| formula | space group | functional | calculated density [g/cm3] |
|---|---|---|---|
| Zn2MgCa8 | C2/m | r2SCAN meta-GGA | 2.07 |